Simulation summary

Calculations on tetragonal ZrAl2Ga [P4/mmm, #123] with optB86b-vdW yield a unit cell volume (4 atoms) of 68.21 Å³.
Calculations on orthorhombic LaPd2ZnHg [F222, #22] with r2SCAN meta-GGA yield a volume of the conventional unit cell of 417.6 Å³ and a number of atoms in the cell of 20.
With r²SCAN+rVV10, we obtain for tetragonal ScCr2As2 [P4/nmm, #129] a unit-cell volume (10 atoms) of 174.1 Å³.
With PET-OMAD-S (machine-learned potential), we obtain for tetragonal ZrZnAg [I4mm, #107] a cell volume (Z = 2) of 103.4 Å³.
With HSEsol, we obtain for monoclinic Li2ZnSiSe4 [P2_1/c, #14] a volume of the unit cell (Z = 4) of 734.7 Å³ and a volume per atom of 22.96 Å³.
Calculations on hexagonal Be5Zn [P6/mmm, #191] with PET-OMAD-S (machine-learned potential) yield a unit cell volume of 55.23 Å³, a number of formula units Z of 1 and a volume per atom of 9.204 Å³.
With DFT (PBEsol), we obtain for Ag [Fm-3m] a unit-cell volume (4 atoms) of 66.49 Å³.
With r2SCAN meta-GGA, we obtain for rhombohedral Cu12Ga [R-3, #148] a unit-cell volume (hexagonal axes, Z = 3) of 454.0 Å³ and a volume per atom of 11.64 Å³.